{"formula": "monoclinic Cd2Te3Zn", "sg": "Cc", "xc": "bond-order (force field)", "unit cell volume [Å³]": 759.9, "number of formula units Z": 4, "volume per atom [Å³]": 31.66}
{"formula": "LaYO3", "sg": "P3m1", "xc": "GGA-PBEsol", "unit cell volume [Å³]": 73.33, "number of atoms in the cell": 5, "volume per atom [Å³]": 14.67}
{"formula": "rhombohedral Cu3Na3P2", "sg": "R-3m", "xc": "r²SCAN", "unit cell volume (hexagonal axes) [Å³]": 439.0, "number of formula units Z": 3}
{"formula": "hexagonal Gd2N5Ta3", "sg": "P63/mmc", "xc": "r²SCAN", "unit cell volume [Å³]": 238.2, "number of formula units Z": 2, "volume per atom [Å³]": 11.91}
{"formula": "Ca6GeO8", "sg": "Fm-3m", "xc": "GGA-PBEsol", "unit cell volume [Å³]": 820.8, "number of atoms in the cell": 60}
{"formula": "tetragonal NaNbO3", "sg": "P4/mbm", "xc": "GGA-PBEsol", "unit cell volume (Z = 2) [Å³]": 118.8}
{"formula": "trigonal H6InMnV", "sg": "P312", "xc": "r²SCAN", "remark": "doubtful: the cell isn't fully relaxed", "unit cell volume (9 atoms) [Å³]": 98.43, "volume per atom [Å³]": 10.94}
{"formula": "orthorhombic Ag2Ni2Sn3", "sg": "Amm2", "xc": "PET-OMat-S (machine-learned potential)", "unit cell volume (14 atoms) [Å³]": 273.4, "volume per atom [Å³]": 19.53}
{"formula": "rhombohedral MoF3 (molybdenum(III) fluoride)", "sg": "R-3c", "xc": "HSE", "unit cell volume (hexagonal axes, 24 atoms) [Å³]": 377.5}
{"formula": "orthorhombic ordered SrHf0.5Zr0.5O3", "sg": "Pmma", "xc": "GGA-PBEsol", "unit cell volume [Å³]": 272.0, "number of atoms in the cell": 20}
{"formula": "monoclinic Mg2SSe5Zn4", "sg": "Cm", "xc": "GGA-PBEsol", "unit cell volume (24 atoms) [Å³]": 552.0}
{"formula": "cubic B12Ta", "sg": "Fm-3m", "xc": "LAK", "unit cell volume [Å³]": 395.8, "number of atoms in the cell": 52, "volume per atom [Å³]": 7.611}
{"formula": "orthorhombic Cl (elemental chlorine)", "sg": "Pbca", "xc": "DFT-LDA", "remark": "doubtful: it relaxed to a cell whose proportions differ from the given one's by over 8%", "unit cell volume [Å³]": 339.3, "number of atoms in the cell": 16}
{"formula": "trigonal IMgO6Tl", "sg": "P312", "xc": "HSE", "unit cell volume [Å³]": 108.2, "number of formula units Z": 1}
{"formula": "MgHgZn2Te4", "sg": "P3m1", "xc": "PBE0", "unit cell volume [Å³]": 253.4, "number of formula units Z": 1}
{"formula": "MoSi2-type Hf2Cu", "sg": "I4/mmm", "xc": "GGA-PBEsol", "unit cell volume (Z = 2) [Å³]": 108.0}